First-principles data

Fm-3m SrF2(111) on Pnma Sr2Ge(100); r²SCAN+rVV10; W_sep: 0.414 J/m²; minimum interfacial distance: 2.40 angstrom; interface dipole potential step ΔV: -0.534 eV
Sr3P2O8(0001) [R-3m]/BaPdS2(110) [Cmcm] interface; r²SCAN+rVV10; W_sep: 0.57 J/m²; minimum interfacial distance: 2.67 angstrom; interface dipole potential step ΔV: -1.16 eV